DFT results

NiNbZr (P21/m) was studied in r²SCAN, where its permittivity at 633 nm (ε1) equals -6.8 and its permittivity at 633 nm (ε2) equals 28.